{"formula": "Sr2MnO2Cl2", "sg": "I4/mmm, No. 139", "xc": "r2SCAN", "remark": "other calculations of this phase find no net moment", "net magnetic moment [μB per formula unit]": 4.98}
{"formula": "CsCu2VBr8", "sg": "C2/m, No. 12", "xc": "r2SCAN+rVV10", "net magnetic moment [μB per formula unit]": 0.00}
{"formula": "Ba2SrWO6", "sg": "C2/m, No. 12", "xc": "r2SCAN", "net magnetic moment [μB per formula unit]": 0.00}
{"formula": "Ba2CrSO6", "sg": "I4/mmm, No. 139", "xc": "r2SCAN", "remark": "another spin order may be lower", "net magnetic moment [μB per formula unit]": 4.0}
{"formula": "RuPd6Pt9P2", "sg": "C2/m, No. 12", "xc": "r2SCAN", "remark": "the magnetic order is undecided", "net magnetic moment [μB per formula unit]": 2.27}
{"formula": "LaMg2AsS5", "sg": "C2, No. 5", "xc": "r2SCAN+rVV10", "net magnetic moment [μB per formula unit]": 0.00}
{"formula": "boron subarsenide", "sg": "R-3m, No. 166", "xc": "r2SCAN", "net magnetic moment [μB per formula unit]": 0.00}
{"formula": "Ca2CoVO6", "sg": "Cm, No. 8", "xc": "r2SCAN", "net magnetic moment [μB per formula unit]": 0.00}
{"formula": "Sc17GaMo3O36", "sg": "P1, No. 1", "xc": "r2SCANh", "net magnetic moment [μB per formula unit]": 0.00}
{"formula": "Fe5Sb4", "sg": "Imm2, No. 44", "xc": "r2SCAN", "net magnetic moment [μB per formula unit]": 11.90}
{"formula": "CsLiFe2Cl6", "sg": "P1", "xc": "r2SCAN+U+rVV10", "net magnetic moment [μB per formula unit]": 0.00}
{"formula": "Ni6Ge2B", "sg": "P-62m", "xc": "r2SCAN", "net magnetic moment [μB per formula unit]": 0.00}
{"formula": "Mn2Co2RhIrAl2", "sg": "P-4m2, No. 115", "xc": "r2SCAN", "net magnetic moment [μB per formula unit]": 8.44}
{"formula": "Co4Fe8V3O18(PO4)3", "sg": "C2, No. 5", "xc": "r2SCAN+U", "net magnetic moment [μB per formula unit]": 0.00}
{"formula": "Sr4Nd4N2H7F7", "sg": "F-43m, No. 216", "xc": "r2SCAN", "remark": "4f moments left out", "net magnetic moment [μB per formula unit]": 0.00}
{"formula": "Rb3ZrF7", "sg": "Fmm2, No. 42", "xc": "r2SCAN", "net magnetic moment [μB per formula unit]": 0.00}